Computed values

| compound | case | theory | osmium isomer shift δ$_{IS}$ (rel. to Ir-189 source) [mm/s] |
|---|---|---|---|
| pyrite-type osmium dioxide | 189Os Mössbauer spectrum | DFT-r2SCAN | 1.13 |
| FeSi-type osmium monosilicide | 189Os Mössbauer spectrum | DFT-r2SCAN | 0.91 |